Calculated properties

crystal, space group, theory, 300 K effective density of valence-band states N_V [per cm³], splitting between the top valence band and the next same-spin band [eV], absolute energy difference between the majority- and minority-spin VBMs [eV]
PbPa2NpO8, I-4m2, r2SCAN meta-GGA, 8.8e+19, 0.40, 0.19